formula & space group & theory & result \\
\hline
NbBa$_{3}$SbAs$_{2}$O & Pnma & r2SCAN+rVV10 & cell volume 1067 Å³; number of atoms in the cell 32 \\
Fe$_{2}$BaSi & P6$_{3}$/mmc & MACE-MPA-0 (machine-learned potential) & unit cell volume (Z = 2) 171.9 Å³ \\
SnSiSSe$_{3}$ & P3m1 & r2SCAN+D3(BJ) & volume of the conventional unit cell 138.4 Å³; number of formula units Z 1 \\
Al$_{2}$Fe$_{3}$Ge & P6$_{3}$/mmc & r²SCAN & volume of the unit cell (12 atoms) 157.0 Å³ \\